DFT results

triclinic In₂Se₃TeZn (space group #1), point defect F_Se, position 1a, x/a = 0.65, y/b = 0.62, z/c = 0.75; r2SCAN+rVV10 with HSE06 band edges; ε(+/-) − Ev: 1.02 eV; Ec − ε(+/-): 0.63 eV
zinc-blende gallium phosphide, point defect N_P; r2SCAN (remark: at or just beyond a band edge in HSE06); acceptor ionization energy (0/-): 1.89 eV [experimental value: GaP (F-43m): defect level below the conduction band 0.01 eV (for N, isoelectronic trap (acceptor-like), N on P site)]